Simulation summary

Rh2Te2BrCl [#8] by r²SCAN+rVV10 → hole density of states mass 2.0 m_e, effective density of valence states at 300 K 7.2e+19 per cm³, distance to the next valence band 0.46 eV
KAsP2O8 [#148] by r2SCAN → quadrupole coupling size (As) 2.18 MHz, highest NQR line (As) 1.09 MHz, field gradient Vzz (P) -5.79 ×10²¹ V/m², field gradient's asymmetry (P) 0.00
4H-silicon by PBEsol0 → theoretical smallest direct gap 2.669 eV; vs expt.: Si (Fd-3m): smallest direct gap = 3.5 eV (single crystal, approximate)
Ca2InN [#63] by r2SCAN → permittivity at 633 nm (ε1) 6.7, permittivity at 633 nm (ε2) 10
Ag2Hf3OF12 [#166] by r2SCAN → quadrupole coupling size (O) 0.041 MHz, highest NQR line (O) 0.012 MHz
MgZr4Zn [#123] by HSE06 → density of states within about 0.2 eV of the Fermi level 0.679 states/eV per atom
Na2LaIrO6 [P21/c] by HSE06 → theoretical band gap 1.2 eV
Cu3VTe3Se [R3m] by r2SCAN → electron Frohlich coupling 0.261, electron polaron binding 4.1 meV, electron polaron mass 1.8 m_e, hole Frohlich coupling 0.128, hole polaron binding 2.0 meV, hole polaron mass 0.42 m_e
TiRhPdPt [#47] by r2SCAN → bulk modulus 237 GPa
calcium metavanadate (CaV2O6) [#12], Mo_V by r²SCAN with HSE06 band edges → transition level above valence band (+1/0) 3.32 eV, transition level below conduction band (+1/0) 1.18 eV
SrCo4O8 [#12] by r²SCAN+U → shear modulus 53.5 GPa, Young's modulus 137 GPa, Poisson ratio 0.28, density 4.68 g/cm³, hydrostatic bulk modulus 93.5 GPa, universal anisotropy index 3.0
ytterbium oxyhydroxide (YbO(OH)) [#62] by r2SCAN → effective density of valence states at 300 K 2e+20 per cm³, distance to the next valence band of its spin 0.00 eV, distance to the valence top of the other spin 0.69 eV
ThIr2Zn2 [#123] by r2SCAN → interband ε2 (0.5 eV) 49, interband ε2 (0.75 eV) 31, interband ε2 (1 eV) 20, interband ε2 (1.25 eV) 20, interband ε2 (1.5 eV) 26, interband ε2 (2 eV) 31
LiBO2 [I-42d], O vacancy by r²SCAN with HSE06 band edges (remark: further charges may be stable) → zero phonon line (electron capture at charge +2) 4.84 eV, relaxation energy (electron capture at charge +2) 1.96 eV, mean phonon energy (electron capture at charge +2) 92 meV, lower bound on the Huang Rhys factor (electron capture at charge +2) 21.3, classical barrier to nonradiative capture (electron capture at charge +2) 1.06 eV, emission peak if radiative (electron capture at charge +2) 2.88 eV
LiAcMgSe3 [#11] by r2SCAN → quadrupole coupling size (Mg) 2.91 MHz, highest NQR line (Mg) 0.835 MHz, field gradient Vzz (Ac) 14.1 ×10²¹ V/m², field gradient's asymmetry (Ac) 0.72
crystalline Nb3WC4 on amorphous Al2O3 with 7 O/nm² between them by r2SCAN (remark: a learned potential made the glass) → work function of the parted electrode 5.385 eV
a-Ni0.4W0.3B0.2P0.1 by r2SCAN (remark: a learned potential made the glass) → density 12.1 g/cm³
I41/a CaZnF4(101) on Pnnm FeAs2(001) by r²SCAN+rVV10 with HSE06 band edges → valence offset (film less substrate) -4.33 eV, conduction offset (film less substrate) 2.17 eV
Mg2CdTe3 [Cmc21] by r2SCAN → static dielectric constant 8
Y2RuIr [#123] by r2SCAN → interband ε2 (0.5 eV) 103, interband ε2 (0.75 eV) 39, interband ε2 (1 eV) 20, interband ε2 (1.25 eV) 15, interband ε2 (1.5 eV) 13, interband ε2 (2 eV) 8.8
zinc-blende ZnS [#216], Vac_S by HSE06 → metastable transition level above valence band (+2/+1) 2.04 eV, metastable transition level below conduction band (+2/+1) 1.34 eV, metastable transition level above valence band (+1/0) 1.20 eV, metastable transition level below conduction band (+1/0) 2.17 eV
Ti(IO3)2F2 [P21] by r²SCAN+rVV10 → mean Bader charge (Ti) 2.46 e, mean Bader charge (I) 2.81 e, mean Bader charge (O) -1.11 e, mean Bader charge (F) -0.71 e
C14H24FeKN8 [#87] by HSE06 → theoretical least direct gap 3.13 eV
Cs2PdI6 [#225] by r²SCAN with spin–orbit coupling (remark: The undoped crystal's own electrons and holes change the coefficient by 10 μV/K or more up to 10²⁰ per cm³ at 300 K, up to 10²⁰ at 600 K and up to 10²¹ at 900 K, and the second set's often at heavier doping and lower temperature too. Those values, of which some even have their sign reversed, hang on the gap, and on giving electrons and holes the same relaxation time. r2SCAN usually makes a gap too narrow. HSE06 gives these bands a gap of 0.40 eV) → undoped Seebeck coefficient (300 K) -87 μV/K, undoped Seebeck coefficient (600 K) -69 μV/K, undoped Seebeck coefficient (900 K) -56 μV/K